Computed values

With r²SCAN+rVV10, we obtain for Rb2U2SnSe6 [C2/m] a volume of the conventional unit cell of 740.5 Å³ and a number of formula units Z of 2.

With r2SCAN meta-GGA, we obtain for Ba<sub>2</sub>Au<sub>2</sub>Sn [Immm, orthorhombic] a volume of the conventional unit cell of 305.1 Å³ and a number of formula units Z of 2.

With HSE06+D3, we obtain for baddeleyite-type TiO2 [P21/c] a volume of the conventional unit cell of 111.8 Å³, a number of formula units Z of 4 and a volume per atom of 9.320 Å³.

With DFT (PBEsol), we obtain for PtGe<sub>2</sub> [Pnnm, orthorhombic] a volume of the conventional unit cell of 104.6 Å³ and a number of formula units Z of 2.

With optB88-vdW, we obtain for 1T-HfS<sub>2</sub> [P-3m1, trigonal] a volume of the conventional unit cell of 67.16 Å³, a number of atoms in the cell of 3 and a volume per atom of 22.39 Å³.

With r²SCAN+rVV10, we obtain for Ag3RuCl6 [C2/m] a volume of the conventional unit cell (20 atoms) of 447.2 Å³ and a volume per atom of 22.36 Å³.

Calculations on WReO6 [P4/mmm] with PET-OMAD-S (machine-learned potential) yield a volume of the conventional unit cell of 107.9 Å³ and a number of formula units Z of 1.

With SevenNet-l3i5 (machine-learned potential), we obtain for FeCoAl<sub>2</sub> [P4/mmm, tetragonal] a volume of the conventional unit cell of 47.07 Å³ and a number of atoms in the cell of 4.